First-principles data

r²SCAN+rVV10 gives Ca₃Te₂Se in P6₃/mmc a unit cell volume of 360.1 Å³ and a number of atoms in the cell of 12. GGA-PBE gives Si₅C₃ in P4̄3m a unit cell volume (Z = 1) of 101.6 Å³. GGA-PBEsol predicts that PdNi₃ in Pmmm has a unit cell volume (4 atoms) of 46.24 Å³. GGA-PBEsol gives CrCo₄Al₃ in P4/mmm a unit cell volume of 89.96 Å³ and a number of atoms in the cell of 8. PET-OMat-S (machine-learned potential) gives GaGeO3 in P-31m a unit cell volume of 131.1 Å³ and a number of formula units Z of 2. HSE predicts that Cs₂Sn₂Br₂Cl₃I in Amm2 has a unit cell volume (20 atoms) of 795.7 Å³. GGA-PBEsol predicts that InGaMgO₄ in R3m has a unit cell volume (hexagonal axes, Z = 3) of 245.0 Å³. GGA-PBEsol predicts that Mg3InSc4Ni2 in Amm2 has a unit cell volume of 388.0 Å³, a number of formula units Z of 2 and a volume per atom of 19.40 Å³.